crystal & symmetry & system & method & remark & pair interaction energy E$_{int}$ (negative values indicate attraction) [eV] \\
\hline
CoAl$_{7}$Pd$_{4}$ & Fd$\bar{3}$m, no. 227 & far configuration & HSE06 & doubtful: it includes the strain energy of another functional's geometry & -0.200 \\
Ni$_{2}$B$_{2}$ClF$_{9}$ & P1, no. 1 & dopants close together & HSE06 & not the ground state; doubtful: it includes the strain energy of another functional's geometry & 0.880 \\
Ni$_{7}$SiAl$_{8}$ & Fd$\bar{3}$m, no. 227 & far configuration & HSE06 & doubtful: it includes the strain energy of another functional's geometry & 0.501 \\
Li$_{2}$H$_{2}$Zn$_{2}$C$_{2}$SeO$_{7}$ & Pm, no. 6 & pair in the middle configuration & MACE-MPA-0 (machine-learned potential) & - & -0.061 \\